DFT results

crystal & space group & system & theory & remark & result \\
\hline
Ti₂CrGe₂ & #127 & - & r²SCAN & - & shear modulus G 89.6 GPa; E 215 GPa; ν 0.20; density 6.26 g/cc; bulk modulus 120 GPa; universal anisotropic index 0.29 \\
C₁₆H₁₄I₂N₂ & #14 & - & r2SCAN+rVV10 & - & E_hull 288 meV per atom; crystal binding energy relative to isolated atoms 4.90 eV/atom; density 2.05 g/cc; formation energy E_f calculated with spin–orbit coupling (SOC) 0.056 eV/atom \\
In₃GaAs₂Sb₂ & #25 & (001) biaxial strain, ε = -1.5% & r²SCAN & - & lattice parameter a 4.328 angstrom; b-axis lattice constant 4.349 angstrom; unit-cell edge length c 12.67 angstrom; density 5.626 g/cc; mean nearest-neighbour distance 2.655 angstrom; minimum first-shell distance around As 2.538 angstrom \\
C-type La₂O₃ & - & electron carriers & HSE06 with spin–orbit coupling & - & Seebeck coefficient α for a doping density of 1e+18/cm³ at room temperature -426 μV/K; Seebeck coefficient α for a doping density of 1e+19/cm³ at room temperature -234 μV/K; Seebeck coefficient α for a doping density of 1e+20/cm³ at room temperature -83 μV/K \\
RbLaSe4 & P4/nbm & - & r2SCAN+rVV10 & - & absolute value of the nuclear quadrupole coupling constant of lanthanum 8.61 MHz; highest nuclear quadrupole resonance frequency of lanthanum 1.85 MHz; EFG Vzz (Se) 55.6 ×10²¹ V/m²; asymmetry parameter of the electric field gradient at Se 0.06 \\
Bi₃NbO₇ & #20 & (010) biaxial strain, ε = +1.6% & PBEsol & - & atomic volume 15 Å³ per atom \\
Sb₂S₃ & #12 & chlorine dopant on a sulfur site (ClS), 4i Wyckoff site with reduced coordinates (0.43, 0, 0.15) & HSE06 & - & (-/+) level relative to the valence band maximum 1.44 eV; (-/+) level's depth below the conduction band minimum 0.32 eV \\
Tl₃AgMg₂F₉ & #12 & - & r²SCAN & - & energy separation to the next valence band of the same spin 0.11 eV \\
Hg₂GeSnBi₄ & #82 & - & r²SCAN & without LO-TO splitting & maximum zone-center phonon frequency (no LO-TO splitting) 176 cm⁻¹ \\
ScLuO₃ & #187 & - & DD-r2SCANH & - & theoretical bandgap energy 4.6 eV \\
C₂₀H₁₀N₄O₂ & #2 & pressure: 2 GPa & SG4 & - & mh* (harmonic average over directions) 2.632 mₑ \\
SrLaInO₄ & #29 & lithium dopant on a strontium site (LiSr) & DD-RSH-CAM & - & (+/2+) level relative to the valence band maximum 0.82 eV; (+/2+) level's depth below the conduction band minimum 4.69 eV; (0/+) level relative to the valence band maximum 1.61 eV; (0/+) level's depth below the conduction band minimum 3.90 eV; (-/0) level relative to the valence band maximum 1.63 eV; (-/0) level's depth below the conduction band minimum 3.89 eV \\
ScVP & Pnma & - & r²SCAN & - & highest Γ-point phonon frequency without LO–TO splitting 385 cm⁻¹; min. optical phonon freq. 166 cm⁻¹; rms vibrational wavenumber 276.9 cm⁻¹ \\
K₆Na₁₄ZnTl₁₈ & #200 & - & r²SCAN & - & shear modulus G 14.3 GPa; E 34.3 GPa; ν 0.20; density 6.04 g/cc; bulk modulus 19.1 GPa; universal anisotropic index 0.03 \\
BiAsTe₃ & #11 & - & r2SCAN+rVV10 & without LO-TO splitting & maximum zone-center phonon frequency (no LO-TO splitting) 192 cm⁻¹ \\
MgTiPtZn & #216 & - & r²SCAN & - & single-crystal elastic constant C11 164 GPa; single-crystal elastic constant C12 118 GPa; single-crystal elastic constant C44 85.9 GPa \\
NiRu₃Rh₂ & #2 & - & r²SCAN & - & mean Bader atomic volume of nickel 10.6 Å3; mean Bader atomic volume of ruthenium 13.5 Å3; mean Bader atomic volume of rhodium 13.8 Å3 \\
Ca₂AlO₃Br & #129 & - & a photodiode's simulation (drift-diffusion, with HSE06's gap and AMSET on r2SCAN's bands) & - & photodetector bandwidth 1.30 GHz; efficiency-bandwidth product 1.17 GHz; saturation current density J_sat 322.3 A/cm²; quantum efficiency at a wavelength of 193 nm 90 % \\
Mn₂FeTi₃(PO₄)₆ & #146 & - & r2SCAN+U & - & mean Bader charge on manganese atoms 1.63 e; mean Bader charge on iron atoms 1.61 e; mean Bader charge on titanium atoms 2.48 e; mean Bader charge on phosphorus atoms 3.90 e; mean Bader charge on oxygen atoms -1.49 e \\
Ba₂BiInSe₅ & #36 & - & r2SCAN and r2SCAN+rVV10 & signs depend on the cell's orientation & ionic part of the EO coefficient r51 -3.97 pm/V; ionic part of the EO coefficient r42 -0.37 pm/V; ionic part of the EO coefficient r33 -0.81 pm/V; ionic part of the EO coefficient r13 -0.43 pm/V; ionic part of the EO coefficient r23 0.45 pm/V \\
Y₂Co₅Ni₅ & #47 & - & r²SCAN & - & μ0M 0.72 T; P(EF) -63 % \\
CaLa2CrO6 & P-1 & - & r2SCAN+U & - & single-crystal elastic constant C11 208 GPa; single-crystal elastic constant C12 126 GPa; single-crystal elastic constant C13 110 GPa; single-crystal elastic constant C22 182 GPa; single-crystal elastic constant C23 111 GPa; single-crystal elastic constant C33 241 GPa \\
glassy In₂O₃-Ga₂O₃-SnO₂ (31.2 mol% In₂O₃ and 25 mol% Ga₂O₃, balance SnO₂) & - & - & r2SCAN+rVV10 & a learned potential made the glass & density 6.296 g/cc; E 108.547 GPa; avg. CN of cations 5.372; mean bond length ⟨d⟩ 2.053 angstrom; E_form -1.839 eV/atom \\
Ti₄Cr₃Mn₅(100) surface & #38 & top layer 3 Mn, then Ti & r²SCAN & - & electron work function 4.2 eV \\